{"compound": "BiICl2", "space_group": "C2/m", "method": "r²SCAN shifted to the HSE06 gap with spin–orbit coupling", "refractive index at 589 nm for light polarized at 37° to a": 2.27, "n(589 nm) at 48° from c": 2.79, "index of refraction for b-polarized light (589 nm)": 2.85}